First-principles data

Compound & Space group & Method & Result \\
\hline
Ga2SiO3 & P1, triclinic & DFT-r2SCAN & unit cell volume (78 atoms) 1141 Å³ \\
rhombohedral aluminum carbide & - & DFT-PBE & unit cell volume (hexagonal axes) 244.9 Å³; number of formula units Z 3 \\
Ruddlesden-Popper Ba2ZrO4 & I4/mmm & DFT-r2SCAN & unit cell volume (Z = 2) 237.3 Å³; volume per atom 16.95 Å³ \\
IrPtGe2 & Pmn21 & DFT-r2SCAN & unit cell volume (8 atoms) 127.4 Å³; volume per atom 15.93 Å³ \\